Computed values

Q: What does DFT-r2SCAN give for Ta$_2$NbRu$_3$ (P4/mmm, tetragonal)?
A: The average partial charge on tantalum by Bader partitioning is 1.28 e, the average partial charge on niobium by Bader partitioning is 1.00 e and the average partial charge on ruthenium by Bader partitioning is -1.19 e.

Q: What does DFT-r2SCAN give for Pd$_6$GeBi (P4/mmm, tetragonal)?
A: The average partial charge on palladium by Bader partitioning is -0.19 e, the average partial charge on germanium by Bader partitioning is 0.48 e and the average partial charge on bismuth by Bader partitioning is 0.67 e.